Calculated properties

According to r2SCAN+U, Mn3Co2O8 [Pmn21, orthorhombic] has a modulus of rigidity (G) of 68 GPa and a Young modulus of 180 GPa.
According to r2SCAN+rVV10, InMg2Sb2 [P-3m1, trigonal] has a modulus of rigidity (G) of 11.1 GPa, a Young modulus of 30.6 GPa, a Poisson's ratio (μ) of 0.38, a crystallographic density Dx of 4.89 g/cc, a bulk modulus B of 42.1 GPa and a universal anisotropy factor AU of 6.0.
According to r²SCAN, Mn2Al5 [C2/m] has a modulus of rigidity (G) of 69.4 GPa, a Young modulus of 166 GPa, a Poisson's ratio (μ) of 0.19, a crystallographic density Dx of 3.99 g/cc, a bulk modulus B of 89.6 GPa and a universal anisotropy factor AU of 0.24.
At the r2SCAN+rVV10 level, Sn2Cs3Br7 [I4/mmm, tetragonal] shows a modulus of rigidity (G) of 7.3 GPa, a Young modulus of 19.3 GPa, a Poisson's ratio (μ) of 0.33, a crystallographic density Dx of 4.08 g/cc, a bulk modulus B of 18.7 GPa and a universal anisotropy factor AU of 4.2.
At the r2SCAN+rVV10 level, Cd2HgSe3 [Cc, monoclinic] shows a modulus of rigidity (G) of 13.8 GPa, a Young modulus of 38.1 GPa, a Poisson's ratio (μ) of 0.38, a crystallographic density Dx of 6.41 g/cc, a bulk modulus B of 53.8 GPa and a universal anisotropy factor AU of 1.4.
At the r²SCAN level, HfTiNbPt [P4mm] shows a modulus of rigidity (G) of 55.7 GPa, a Young modulus of 150 GPa, a Poisson's ratio (μ) of 0.35, a crystallographic density Dx of 12.1 g/cc, a bulk modulus B of 166 GPa and a universal anisotropy factor AU of 0.94.
At the r²SCAN level, itsiite (CaBa2Si4B2O14) shows a modulus of rigidity (G) of 48 GPa and a Young modulus of 122 GPa.
According to r²SCAN, Fe15Si [Pm-3m, cubic] has a modulus of rigidity (G) of 66.5 GPa, a Young modulus of 177 GPa, a Poisson's ratio (μ) of 0.33, a crystallographic density Dx of 7.72 g/cc, a bulk modulus B of 177 GPa and a universal anisotropy factor AU of 1.3.
According to r²SCAN, In2Zn2O5 [R3m, rhombohedral] has a modulus of rigidity (G) of 48 GPa and a Young modulus of 130 GPa.
According to r²SCAN, Ga4SrBa5 [C2/m, monoclinic] has a modulus of rigidity (G) of 8.0 GPa, a Young modulus of 19.0 GPa, a Poisson's ratio (μ) of 0.19, a crystallographic density Dx of 4.05 g/cc, a bulk modulus B of 6.8 GPa and a universal anisotropy factor AU of 5.0.
At the r2SCAN+U level, Fe11O16 [P2/m, monoclinic] shows a modulus of rigidity (G) of 36 GPa and a Young modulus of 100 GPa.
At the r²SCAN level, Cu3Au-type SnPd3 shows a modulus of rigidity (G) of 61.8 GPa, a Young modulus of 165 GPa, a Poisson's ratio (μ) of 0.34, a crystallographic density Dx of 11.3 g/cc, a bulk modulus B of 167 GPa and a universal anisotropy factor AU of 0.24.
At the r2SCAN+rVV10 level, MgCs2F4 [I4/mmm, tetragonal] shows a modulus of rigidity (G) of 20 GPa and a Young modulus of 53 GPa.
At the r²SCAN level, Rh4Mg3Sc [R-3m, rhombohedral] shows a modulus of rigidity (G) of 65.7 GPa, a Young modulus of 169 GPa, a Poisson's ratio (μ) of 0.29, a crystallographic density Dx of 7.25 g/cc, a bulk modulus B of 134 GPa and a universal anisotropy factor AU of 0.06.
At the r²SCAN level, RuSr2SbO6 [P21/c, monoclinic] shows a modulus of rigidity (G) of 59.3 GPa, a Young modulus of 159 GPa, a Poisson's ratio (μ) of 0.34, a crystallographic density Dx of 6.46 g/cc, a bulk modulus B of 167 GPa and a universal anisotropy factor AU of 0.27.
At the r²SCAN level, Al2Mg3Si3O12 garnet shows a modulus of rigidity (G) of 93.7 GPa, a Young modulus of 239 GPa, a Poisson's ratio (μ) of 0.27, a crystallographic density Dx of 3.57 g/cc, a bulk modulus B of 175 GPa and a universal anisotropy factor AU of 0.00. Experiment gives Al2Mg3Si3O12 (Ia-3d) a shear modulus of 89 GPa (pyrope, garnet, single crystal, 298 K), a Poisson's ratio of 0.28 (pyrope garnet), a density of 3.6 g/cm³ (pyrope) and a bulk modulus of 175 GPa (garnet, 298 K).
According to r²SCAN, MgTiCoIr [F-43m] has a modulus of rigidity (G) of 77.7 GPa, a Young modulus of 200 GPa, a Poisson's ratio (μ) of 0.29, a crystallographic density Dx of 9.60 g/cc, a bulk modulus B of 159 GPa and a universal anisotropy factor AU of 0.22.
According to r²SCAN, NpPO4F [P21/c, monoclinic] has a modulus of rigidity (G) of 46.4 GPa, a Young modulus of 123 GPa, a Poisson's ratio (μ) of 0.33, a crystallographic density Dx of 6.13 g/cc, a bulk modulus B of 112 GPa and a universal anisotropy factor AU of 3.9.
According to r²SCAN, Pt2Er Laves phase has a modulus of rigidity (G) of 81.7 GPa, a Young modulus of 214 GPa, a Poisson's ratio (μ) of 0.31, a crystallographic density Dx of 16.9 g/cc, a bulk modulus B of 185 GPa and a universal anisotropy factor AU of 0.32.
At the r²SCAN level, MgTiRh [P4/nmm] shows a modulus of rigidity (G) of 68.2 GPa, a Young modulus of 167 GPa, a Poisson's ratio (μ) of 0.22, a crystallographic density Dx of 5.97 g/cc, a bulk modulus B of 95.2 GPa and a universal anisotropy factor AU of 0.36.
According to r²SCAN, Co4Fe3Si [I4/mmm, tetragonal] has a modulus of rigidity (G) of 122 GPa and a Young modulus of 306 GPa.
According to r2SCAN+rVV10, Sn5Se7 [C2/m, monoclinic] has a modulus of rigidity (G) of 18.4 GPa, a Young modulus of 47.1 GPa, a Poisson's ratio (μ) of 0.28, a crystallographic density Dx of 5.94 g/cc, a bulk modulus B of 32.9 GPa and a universal anisotropy factor AU of 0.76.
At the r²SCAN level, Sn3HfO8 [Cmmm, orthorhombic] shows a modulus of rigidity (G) of 100 GPa and a Young modulus of 259 GPa.
According to r²SCAN, Co2Fe3Y [P6/mmm, hexagonal] has a modulus of rigidity (G) of 64 GPa and a Young modulus of 167 GPa.